Simulation summary

| crystal | space group | theory | formation energy from the elements [eV/atom] |
|---|---|---|---|
| Ge1 Hf2 O6 | P1̄ | r2SCAN | -3.11 |